- SeOCl2 [#11]: r²SCAN+rVV10 unit cell volume 191.8 Å³, number of atoms in the cell 8